First-principles data

Q: What does r²SCAN give for the (110) Ti7TaC8 surface (space group #225) (Ti3TaC4 termination above Ti4C4)?
A: The workfunction is 4.02 eV.

Q: What does PBEsol+SOC give for the (101) CoNi5 surface (space group #123) (slab thickness = 4.8 Å)?
A: The workfunction is 4.73 eV.

Task: estimate the r²SCAN result for a (001) slab of niobium nitride (NbN) (space group #109) (N termination above Nb).
Answer: workfunction 5.35 eV
As measured, NbN (phase not stated) has a work function of 3.92 eV.

Q: What does r2SCAN+rVV10 give for the (010) surface of Ba3O (space group Cmme) (ending in Ba over Ba and O)?
A: The workfunction is 2.84 eV.

Q: What does r²SCAN give for the (001) Y2Pt6Al surface (space group #12) (slab thickness = 18.0 Å)?
A: The workfunction is 4.63 eV.

Task: estimate the r2SCAN+rVV10 result for the (010) Ba8IrO2 surface (space group #12) (2 Ba termination above Ba4IrO2).
Answer: workfunction 2.31 eV

Q: What does r²SCAN give for the (120) Ti2CuZnSi2 surface (space group #31)?
A: The workfunction is 4.55 eV.

Task: estimate the r²SCAN result for the (010) Li2Sm2Ge3 surface (space group #63) (Sm termination above 2 Ge).
Answer: workfunction 2.43 eV